NiAgSb6 (space group No. 12) by r2SCAN+rVV10 => intraband plasma frequency 3.65 eV, RMS Fermi velocity 5.21 ×10⁵ m/s, ρλ 20.8 ×10⁻¹⁶ Ω m², ħω_p,min 3.43 eV, largest intraband plasma frequency 3.90 eV, best-axis ρλ 18.2 ×10⁻¹⁶ Ω m²
Zr2Ti5NbCo2 (space group No. 127) by DFT (r2SCAN) => intraband plasma frequency 3.00 eV, RMS Fermi velocity 2.31 ×10⁵ m/s, ρλ 14.4 ×10⁻¹⁶ Ω m², ħω_p,min 1.83 eV, largest intraband plasma frequency 4.50 eV, best-axis ρλ 7.33 ×10⁻¹⁶ Ω m²
La2Cu2Sn (space group No. 65) by DFT (r2SCAN) => intraband plasma frequency 3.60 eV, RMS Fermi velocity 4.19 ×10⁵ m/s, ρλ 17.0 ×10⁻¹⁶ Ω m², ħω_p,min 2.94 eV, largest intraband plasma frequency 4.63 eV, best-axis ρλ 11.1 ×10⁻¹⁶ Ω m²
MgAg5 (space group No. 38) by DFT (r2SCAN) => intraband plasma frequency 7.59 eV, RMS Fermi velocity 11.8 ×10⁵ m/s, ρλ 10.7 ×10⁻¹⁶ Ω m², ħω_p,min 7.28 eV, largest intraband plasma frequency 8.11 eV, best-axis ρλ 9.96 ×10⁻¹⁶ Ω m²
RhCu2Zn6 (space group No. 12) by DFT (r2SCAN) => intraband plasma frequency 6.29 eV, RMS Fermi velocity 8.70 ×10⁵ m/s, ρλ 11.5 ×10⁻¹⁶ Ω m², ħω_p,min 5.67 eV, largest intraband plasma frequency 7.29 eV, best-axis ρλ 8.53 ×10⁻¹⁶ Ω m²
ordered Mg0.25Zn0.75Ag (space group No. 123) by DFT (r2SCAN) => intraband plasma frequency 8.46 eV, RMS Fermi velocity 13.4 ×10⁵ m/s, ρλ 9.46 ×10⁻¹⁶ Ω m², ħω_p,min 8.25 eV, largest intraband plasma frequency 8.56 eV, best-axis ρλ 9.23 ×10⁻¹⁶ Ω m²
NbRhIrZn (space group No. 216) by DFT (r2SCAN) => intraband plasma frequency 3.44 eV, RMS Fermi velocity 3.25 ×10⁵ m/s, ρλ 15.0 ×10⁻¹⁶ Ω m², transport spin polarization 46 %
Hf6CuSb2 (space group No. 189) by DFT (r2SCAN) => intraband plasma frequency 3.08 eV, RMS Fermi velocity 3.39 ×10⁵ m/s, ρλ 18.2 ×10⁻¹⁶ Ω m², ħω_p,min 1.58 eV, largest intraband plasma frequency 4.85 eV, best-axis ρλ 7.51 ×10⁻¹⁶ Ω m²
Sr2Pd5Ga3 (space group Ibam) by DFT (r2SCAN) => intraband plasma frequency 3.25 eV, RMS Fermi velocity 4.37 ×10⁵ m/s, ρλ 22.2 ×10⁻¹⁶ Ω m², ħω_p,min 2.54 eV, largest intraband plasma frequency 3.77 eV, best-axis ρλ 17.6 ×10⁻¹⁶ Ω m²
NiRhIrPt (space group No. 99) by DFT (r2SCAN) => intraband plasma frequency 5.10 eV, RMS Fermi velocity 3.81 ×10⁵ m/s, ρλ 7.92 ×10⁻¹⁶ Ω m², ħω_p,min 3.74 eV, largest intraband plasma frequency 5.66 eV, best-axis ρλ 6.56 ×10⁻¹⁶ Ω m²
La8CoRhIr2 (space group No. 10) by DFT (r2SCAN) => intraband plasma frequency 2.46 eV, RMS Fermi velocity 3.24 ×10⁵ m/s, ρλ 27.8 ×10⁻¹⁶ Ω m², ħω_p,min 2.27 eV, largest intraband plasma frequency 2.62 eV, best-axis ρλ 25.8 ×10⁻¹⁶ Ω m²
Ba2PtSn3 (space group No. 69) by DFT (r2SCAN) => intraband plasma frequency 2.49 eV, RMS Fermi velocity 4.00 ×10⁵ m/s, ρλ 33.8 ×10⁻¹⁶ Ω m², ħω_p,min 1.47 eV, largest intraband plasma frequency 3.00 eV, best-axis ρλ 24.1 ×10⁻¹⁶ Ω m²
CuGe3P4 (space group No. 31) by DFT (r2SCAN) => intraband plasma frequency 3.58 eV, RMS Fermi velocity 8.71 ×10⁵ m/s, ρλ 34.8 ×10⁻¹⁶ Ω m², ħω_p,min 0.94 eV, largest intraband plasma frequency 6.05 eV, best-axis ρλ 12.5 ×10⁻¹⁶ Ω m²
La3RuSb (space group No. 62) by r2SCAN+rVV10 => intraband plasma frequency 1.73 eV, RMS Fermi velocity 2.32 ×10⁵ m/s, ρλ 40.7 ×10⁻¹⁶ Ω m², ħω_p,min 1.17 eV, largest intraband plasma frequency 1.99 eV, best-axis ρλ 30.4 ×10⁻¹⁶ Ω m²
Ho5Ir4Si10 (space group No. 127) by DFT (r2SCAN) => intraband plasma frequency 2.91 eV, RMS Fermi velocity 4.04 ×10⁵ m/s, ρλ 25.2 ×10⁻¹⁶ Ω m², ħω_p,min 1.99 eV, largest intraband plasma frequency 4.18 eV, best-axis ρλ 13.0 ×10⁻¹⁶ Ω m²
Y2RhAl3 (space group R-3m) by DFT (r2SCAN) => intraband plasma frequency 3.91 eV, RMS Fermi velocity 4.62 ×10⁵ m/s, ρλ 16.0 ×10⁻¹⁶ Ω m², ħω_p,min 3.89 eV, largest intraband plasma frequency 3.97 eV, best-axis ρλ 14.1 ×10⁻¹⁶ Ω m²
Fe3Co2Ga3 (space group No. 160) by DFT (r2SCAN) => intraband plasma frequency 5.42 eV, RMS Fermi velocity 5.36 ×10⁵ m/s, ρλ 11.6 ×10⁻¹⁶ Ω m², ħω_p,min 4.29 eV, largest intraband plasma frequency 5.91 eV, best-axis ρλ 9.68 ×10⁻¹⁶ Ω m²
Cu7Al (space group No. 225) by DFT (r2SCAN) => intraband plasma frequency 7.90 eV, RMS Fermi velocity 10.0 ×10⁵ m/s, ρλ 8.20 ×10⁻¹⁶ Ω m²
Ba2Mg3AlSn4 (space group No. 115) by DFT (r2SCAN) => intraband plasma frequency 4.03 eV, RMS Fermi velocity 9.65 ×10⁵ m/s, ρλ 34.3 ×10⁻¹⁶ Ω m², ħω_p,min 0.43 eV, largest intraband plasma frequency 4.93 eV, best-axis ρλ 23.1 ×10⁻¹⁶ Ω m²
Na3YbTa4O12 (space group Pm) by DFT (r2SCAN) => intraband plasma frequency 2.55 eV, RMS Fermi velocity 3.78 ×10⁵ m/s, ρλ 29.0 ×10⁻¹⁶ Ω m², ħω_p,min 2.45 eV, largest intraband plasma frequency 2.61 eV, best-axis ρλ 28.1 ×10⁻¹⁶ Ω m²
Hf2CuAl3 (space group No. 194) by DFT (r2SCAN) => intraband plasma frequency 3.40 eV, RMS Fermi velocity 3.71 ×10⁵ m/s, ρλ 16.9 ×10⁻¹⁶ Ω m², ħω_p,min 2.91 eV, largest intraband plasma frequency 4.21 eV, best-axis ρλ 11.4 ×10⁻¹⁶ Ω m²
La2Ni3Zn2 (space group No. 12) by DFT (r2SCAN) => intraband plasma frequency 3.29 eV, RMS Fermi velocity 3.59 ×10⁵ m/s, ρλ 17.3 ×10⁻¹⁶ Ω m², ħω_p,min 2.78 eV, largest intraband plasma frequency 3.73 eV, best-axis ρλ 13.5 ×10⁻¹⁶ Ω m²
Ti6InC (space group No. 148) by DFT (r2SCAN) => intraband plasma frequency 1.94 eV, RMS Fermi velocity 1.89 ×10⁵ m/s, ρλ 26.8 ×10⁻¹⁶ Ω m², ħω_p,min 1.85 eV, largest intraband plasma frequency 2.09 eV, best-axis ρλ 24.2 ×10⁻¹⁶ Ω m²
Ti2VFe5B2 (space group No. 127) by DFT (r2SCAN) => intraband plasma frequency 1.75 eV, RMS Fermi velocity 1.74 ×10⁵ m/s, ρλ 29.7 ×10⁻¹⁶ Ω m², ħω_p,min 1.50 eV, largest intraband plasma frequency 2.16 eV, best-axis ρλ 18.2 ×10⁻¹⁶ Ω m²